Simulation summary

SrAu2Br8 (I422) by r2SCAN+rVV10 => volume of the conventional unit cell 682.7 Å³, number of formula units Z 2
HfTaRh2 (P-1) by HSE06 => volume of the conventional unit cell 134.1 Å³, number of formula units Z 2
orthorhombic perovskite CaVO₃ by r2SCAN+U => volume of the conventional unit cell (Z = 4) 215.4 Å³, volume per atom 10.77 Å³
trigonal K₂NaMnH₆ (P3̄m1, #164) by r²SCAN => volume of the conventional unit cell (10 atoms) 162.0 Å³, volume per atom 16.20 Å³